DFT results

Q: What does HSE12s give for FrRbSeS3 (Cm) (remark: doubtful: it includes the strain energy of another functional's geometry)?
A: The energy of mixing from FrRbSe4 and FrRbS4 in the C2/m structure is 12.18 meV/atom.